{"compound": "La3MgTi4O12", "space_group": "P1", "method": "r2SCAN+U shifted to the HSE06 gap", "static refractive index n(0)": 2.34, "ε∞": 5.48, "refractive index at 589 nm": 2.47, "long-wavelength Δn": 0.087, "Δn(589 nm)": 0.342, "photon energy hν at the 1 per micron onset of direct absorption [eV]": 1.77}
{"compound": "Ac2O2Se", "space_group": "No. 139", "system": "(102) surface", "method": "r2SCAN+rVV10", "E_surf [J/m²]": 0.93}
{"compound": "Cu6GaO8Br", "space_group": "Fm-3m", "method": "hybrid DFT (HSE06)", "largest absolute integrated magnetization in any Cu atomic sphere [μB]": 0.71, "largest absolute integrated magnetization in any O atomic sphere [μB]": 0.11}
{"compound": "amorphous Al21Si12.9Ti2.9O63.2", "method": "DFT (r2SCAN)", "remark": "a learned potential made the glass", "calculated Eg including tail states [eV]": 3.407}